Calculated properties

DFT (PBEsol) gives trigonal InRbGeBr<sub>6</sub> in P312 a c<sub>33</sub> of 11.18 GPa, a c<sub>44</sub> of 5.32 GPa, a Poisson's ratio (Voigt–Reuss–Hill average) of 0.344, an aggregate compressional wave velocity V<sub>P</sub> of 2.184 km/s, a polycrystalline transverse sound velocity of 1.066 km/s and a Debye temperature from elastic constants of 107.6 K.

r2SCAN meta-GGA gives trigonal calcium gallium iridium oxide CaGaIrO<sub>6</sub> in P-31c an average Bader charge of Ca of 1.67 e, an average Bader charge of Ga of 2.01 e, an average Bader charge of Ir of 2.43 e and an average Bader charge of O of -1.02 e.

r2SCAN+rVV10 gives rhombohedral gold iridium telluride AuIrTe<sub>2</sub> in R-3m an electron effective mass of 0.29 m_0.

r2SCAN+rVV10 gives hexagonal Pd<sub>2</sub>Ba<sub>2</sub>SbAs in P-6m2 an unscreened Drude plasma frequency ħω_p of 4.17 eV, a minimum unscreened plasma energy over polarizations of 0.72 eV, a first (lowest) plasmon energy of 2.92 eV, a width of the transparent region above the plasmon frequency of 0.00 eV and a solar absorptance α<sub>s</sub> (opaque) of 51 %.

PBEsol+D3(BJ) predicts that CsPN2 in Fd-3m (remark: doubtful: it includes the strain energy of another functional's geometry) has an enthalpy of formation of -0.66 eV atom⁻¹.

r2SCAN meta-GGA gives rhombohedral AlNb<sub>3</sub>P<sub>6</sub>O<sub>24</sub> in R3 a K<sub>0</sub> of 90 GPa.

DFT (PBEsol) predicts that TiCr5 in C2/m (-2.4% biaxial strain in the (010) plane) has a V/N of 11.5 Å3/atom.

r2SCAN+rVV10 with HSE06 band edges predicts that a MoTe<sub>2</sub>(001) [P2<sub>1</sub>/m] contact on CdS(10-10) [P6<sub>3</sub>mc] (remark: this method failed a lab check: a barrier's change between two metals on one substrate) has an electron injection barrier of 0.49 eV and a hole injection barrier of 1.70 eV. Measurements on the interface of MoTe2 with CdS (wurtzite) find a valence band offset of 0.9 eV (MoTe2's edge is the higher, textured CdS(0001) film on MoTe2(0001), photoemission).

HSE06+D3(BJ) gives CuCl3 in C2/m (-2.4% uniaxial strain along [001]) a calculated band-gap energy of 1.64 eV.

HISS gives orthorhombic GaAl<sub>3</sub>C<sub>2</sub>O<sub>2</sub> in Fmm2 (uniaxial [010] strain of -1.6%) a calculated band-gap energy of 2.37 eV.

PET-OMat-S (machine-learned potential) predicts that monoclinic cobalt palladium telluride Co<sub>3</sub>PdTe<sub>8</sub> in C2/m (uniaxial [010] strain of +1.6%) has a V/N of 23.9 Å3/atom.

r2SCAN meta-GGA gives Pb2SrS3 in Immm (on the lattice of Ba2SrS3) a min. optical phonon freq. at Γ (imag. as negative) of -96.76 cm^-1.

r2SCAN meta-GGA predicts that hexagonal potassium scandium indium sulfide KSc<sub>2</sub>InS<sub>4</sub> in P-6m2 has a potassium 3p occupation number per atom of 6.0, a normalized first moment of the occupied K 3p projected density of states about the VBM of -14.08 eV, a scandium 3d occupation number per atom of 1.6, an indium 5s occupation number per atom of 1.8, a normalized first moment of the occupied In 5s projected density of states about the VBM of -3.02 eV and an indium 5p occupation number per atom of 1.0.

r2SCAN meta-GGA predicts that orthorhombic Ag<sub>3</sub>ClF<sub>2</sub> in Pmmn has an a-axis hole mass m<sub>h</sub>,a of 0.71 m_0, a hole mass parallel to the c-axis of 1.8 m_0 and a b-axis hole mass m<sub>h</sub>,b of 2.4 m_0.

r2SCAN meta-GGA predicts that Rb2Pt(CN)4 in Imma has a Rb RMS displacement per axis at 298 K of 0.181 Å, a Pt RMS displacement per axis at 298 K of 0.155 Å, a C RMS displacement per axis at 298 K of 0.168 Å and a N RMS displacement per axis at 298 K of 0.202 Å.

r2SCAN meta-GGA predicts that a tetragonal Mn-Fe-Pd compound MnFePd<sub>2</sub>(1 0 2) slab in P4/mmm has a surface energy per unit area of 1.61 J/m^2.

r2SCAN meta-GGA predicts that CuRh₂MgB in P4/mmm, #123 has a Rh 4d PDOS at E<sub>F</sub> (states/eV/Rh atom) of 0.11, a Cu 3d PDOS at E<sub>F</sub> (states/eV/Cu atom) of 0.041 and a B 2p PDOS at E<sub>F</sub> (states/eV/B atom) of 0.097.

r2SCAN+rVV10 with HSE06 band edges gives the single-layer BiOI/Ni(111) interface (remark: this method failed a lab check: a barrier's change between two contacts, against spectra) a hole injection barrier of 2.618 eV.

r2SCAN+rVV10 with HSE06 band edges gives the F<sub>Te</sub> defect in monoclinic Ga<sub>2</sub>Cu<sub>2</sub>Te<sub>3</sub>S in C2 (2a site at x = 0, y = 0.73, z = 0, growth conditions giving the lowest defect formation energy) a formation energy for E<sub>F</sub> in the middle of the band gap of 1.98 eV.

r2SCAN shifted to the HSE06 gap gives orthorhombic silver sulfide bromide (Ag<sub>3</sub>SBr) in Cmcm a calculated absorption threshold measured from the band-gap energy of 0.17 eV, an E<sub>onset</sub> (direct absorption, α = 10/μm) of 3.19 eV, an absorption coefficient at 589 nm from direct transitions of 2.6 per μm and a maximum theoretical PV efficiency for a 0.5-micrometer-thick absorber (direct absorption only) of 25.9 %.

r2SCAN meta-GGA predicts that monoclinic Cd<sub>5</sub>Mg<sub>2</sub>STe<sub>6</sub> in Cm has an electron effective mass of 0.14 m_0.

MN12-SX predicts that hexagonal yttrium disilicide (YSi<sub>2</sub>) in P6/mmm (uniaxial [0001] strain of +0.8%) has a calculated band-gap energy of 0.00 eV. When unstrained YSi2 (phase not stated) is measured, the band gap is 0 eV (metallic, no gap).

r2SCAN+rVV10 gives BaPdAs in P-6m2 an average Bader charge of Ba of 1.31 e, an average Bader charge of Pd of -0.53 e and an average Bader charge of As of -0.78 e.

r2SCAN meta-GGA predicts that cubic cobalt chromium selenide Co<sub>3</sub>CrSe<sub>4</sub> in P-43m has a m*<sub>DOS</sub> (electrons) of 6.8 m_0, an effective conduction band density of states (300 K) of 4.4e+20 cm^-3, an energy offset of the next same-spin conduction band of 0.02 eV, an effective mass of holes of 3.3 m_0, a m*<sub>DOS</sub>,h of 5.4 m_0 and a N<sub>V</sub> (300 K) of 3.2e+20 cm^-3.